When H$_{2}$K$_{3}$PZn (Imm2, #44) is calculated with r2SCANh, the net moment is 0.00 μB/formula unit.

We ran LDA on gadolinium oxyfluoride (R$\bar{3}$m, #166) (remark: other calculations of this phase find no net moment) and found that its magnetic moment is 7.00 μB per formula unit.

We ran r2SCAN on BaCo$_{2}$MgO$_{6}$ (P$\bar{1}$, #2) and found that its magnetic moment is 0.00 μB per formula unit.

When MgO$_{6}$ReSr$_{2}$ (C2/m, #12) is calculated with r2SCAN, the total magnetic moment is 1.0 μB per formula unit.